Fm-3m LiCl(100) on Pnnm FeSe2(010) was studied in r²SCAN+rVV10, where its work of separation equals 0.353 J m-2, its closest atomic contact across the interface equals 2.44 Å and its dipole potential step across the interface equals -0.765 eV. the Cu2GeS3(010) (Cc)/CuCl(110) (F-43m) interface was studied in r²SCAN+rVV10, where its work of separation equals 0.77 J m-2, its closest atomic contact across the interface equals 2.18 Å and its dipole potential step across the interface equals 0.36 eV. Within r²SCAN+rVV10, Cu3Au(111) on V-ended V3Si(001) (A15 structure) is found to have a work of separation of 3.49 J m-2, a W_ad (capped at 2γ_metal) of 3.26 J m-2, a Young–Dupré contact angle of 0 degrees and an interlayer distance at the interface of 1.15 Å. the NiAl(110) (Pm-3m)/RbMnF3(110) (Pm-3m) interface was studied in r²SCAN+rVV10 (remark: this method failed a lab check: work of separation), where its work of separation equals 0.956 J m-2. the NaCl(100) (Fm-3m)/Sr3Sn2O7(100) (Cmcm) interface was studied in r²SCAN+rVV10, where its work of separation equals 0.92 J m-2, its closest atomic contact across the interface equals 2.35 Å and its dipole potential step across the interface equals 1.18 eV. the LaBi(100) (Fm-3m)/KBr(100) (Fm-3m) interface, lattice match 2 was studied in r²SCAN+rVV10 (remark: this method failed a lab check: work of separation), where its work of separation equals 0.260 J m-2. Within r²SCAN+rVV10, the HfN(100) (Fm-3m)/In(110) (I4/mmm) interface, lattice match 4 is found to have a work of separation of 1.58 J m-2, a closest atomic contact across the interface of 2.83 Å and a work function of the film minus that of the substrate of -1.99 eV. the TaN(100) (Fm-3m)/Ca4As2O(001) (I4/mmm) interface was studied in r²SCAN+rVV10 (remark: this method failed a lab check: work of separation), where its work of separation equals 1.39 J m-2. the PrMg2(111) (Fd-3m)/VB2(10-11) (P6/mmm) interface was studied in r²SCAN+rVV10, where its work of separation equals 2.66 J m-2, its closest atomic contact across the interface equals 2.35 Å and its work function of the film minus that of the substrate equals -1.47 eV. the CuAlSe2(110) (I-42d)/YPtSb(110) (F-43m) interface was studied in r²SCAN+rVV10, where its work of separation equals 1.05 J m-2, its closest atomic contact across the interface equals 2.37 Å and its dipole potential step across the interface equals 0.913 eV. the ZnO(11-20) (P63mc)/Si(100) (Fd-3m) interface was studied in r²SCAN+rVV10, where its work of separation equals 1.87 J m-2, its closest atomic contact across the interface equals 1.71 Å and its dipole potential step across the interface equals -0.198 eV. Within r²SCAN+rVV10, Fm-3m SrF2(110) on Cmc21 SrBi2Ta2O9(110) is found to have a work of separation of 1.22 J m-2, a closest atomic contact across the interface of 2.03 Å and a dipole potential step across the interface of -1.68 eV. Within r²SCAN+rVV10, the Nb(110) (Im-3m)/Ag3AsS3(11-20) (R3c) interface (remark: this method failed a lab check: work of separation) is found to have a work of separation of 2.77 J m-2. Within r²SCAN+rVV10, rock salt-structured NbN(001) with a Rh(001) overlayer is found to have a work of separation of 3.77 J m-2, a W_ad (capped at 2γ_metal) of 3.77 J m-2, a Young–Dupré contact angle of 77 degrees and an interlayer distance at the interface of 2.00 Å. Within r²SCAN+rVV10, P63/mmc MnTe(10-10) on Pnma BaCu2S2(100), fit 2 is found to have a work of separation of 0.683 J m-2, a closest atomic contact across the interface of 2.36 Å and a dipole potential step across the interface of 1.59 eV. N-terminated ε-Fe2N-structured Ta2N(−12−11) with a Ta(110) overlayer was studied in r²SCAN+rVV10, where its work of separation equals 4.62 J m-2, its W_ad (capped at 2γ_metal) equals 4.62 J m-2, its Young–Dupré contact angle equals 52 degrees and its interlayer distance at the interface equals 1.24 Å.